Calculated properties

tetragonal BaSr2Ti2O7 (I4/mmm, No. 139)
functional: DFT-r2SCAN
remark: with a line 79% as strong at 123 cm⁻¹
Raman shift of the strongest line from 120 to 400 cm⁻¹: 180 1/cm